First-principles data

Pb2PtBr8 (space group C2/m) was studied in r2SCAN+rVV10, where its mean Pb Bader volume equals 25.1 Å³, its mean Pt Bader volume equals 16.1 Å³ and its mean Br Bader volume equals 35.1 Å³. Pt2AsTe (space group P-6m2) was studied in DFT-r2SCAN, where its mean Pt Bader volume equals 19.7 Å³, its mean As Bader volume equals 18.2 Å³ and its mean Te Bader volume equals 22.0 Å³.